Computed values

1. LiGaSn2P4 [I-4], light: lamp, lifetime: 1, gap: HSE06, bands: semilocal: HSE06, with r2SCAN's spin-orbit correction theoretical band gap in the cell 1.64 eV